Simulation summary

HSE predicts that CrAsO4 (space group No. 109) has a total spin moment of 0.00 μB/formula unit.

r²SCAN gives Rb5AgSe3 (space group No. 194) a total spin moment of 0.00 μB/formula unit.

GGA-PBEsol predicts that VMnF6 (space group No. 148) (remark: not the ground state) has a total spin moment of 3.99 μB/formula unit.

r²SCAN predicts that CoCuAl3 (space group No. 63) has a total spin moment of 0.00 μB/formula unit.

r2SCAN+rVV10 gives Na2YO2 (space group P-3m1) a total spin moment of 0.00 μB/formula unit.

r²SCAN gives Fe2Ni3 (space group No. 166) a total spin moment of 7.8 μB/formula unit.

r2SCAN+U gives Co3MnO4 (space group No. 166) a total spin moment of 0.00 μB/formula unit.

GGA-PBEsol predicts that Lu2CoCuO6 (space group No. 148) (remark: another spin order may be lower) has a total spin moment of 2.0 μB/formula unit.

r2SCAN+rVV10 predicts that Sc3ZnO (space group No. 221) has a total spin moment of 0.00 μB/formula unit.

GGA-PBE predicts that LaSI (space group Cmcm) has a total spin moment of 0.00 μB/formula unit.

HSE gives LaZn3N3 (space group No. 176) a total spin moment of 0.00 μB/formula unit.

mBEEF gives LuCo4Au (space group No. 216) a total spin moment of 6.12 μB/formula unit.

HSE06+D3 gives AuGaTe2 (space group No. 122) a total spin moment of 0.00 μB/formula unit.

GGA-PBE predicts that NiS2 (space group No. 14) has a total spin moment of 0.00 μB/formula unit.

r2SCAN+rVV10 predicts that Cs2PdClF3 (space group Amm2) has a total spin moment of 0.00 μB/formula unit.

r²SCAN gives beta-PtO2 a total spin moment of 0.00 μB/formula unit.

OFR2 predicts that TaWCo4Al2 (space group P4/mmm) (remark: another spin order may be lower) has a total spin moment of 4.94 μB/formula unit.

r²SCAN predicts that Ti3W5Co2 (space group No. 123) (remark: the magnetic order is undecided) has a total spin moment of 0.00 μB/formula unit.

r²SCAN gives KTi4As3O2 (space group No. 123) (remark: the magnetic order is undecided) a total spin moment of 0.00 μB/formula unit.

r²SCAN predicts that MgRh (space group No. 187) has a total spin moment of 0.00 μB/formula unit.

GGA-PBE gives AlOF (space group No. 62) a total spin moment of 0.00 μB/formula unit.

r²SCAN predicts that VCu2 (space group No. 129) has a total spin moment of 0.00 μB/formula unit.

r²SCAN gives K2PbO3 (space group No. 193) a total spin moment of 0.00 μB/formula unit.

PBE+U gives MgGdAl2 (space group No. 62) (remark: another spin order may be lower) a total spin moment of 7.70 μB/formula unit.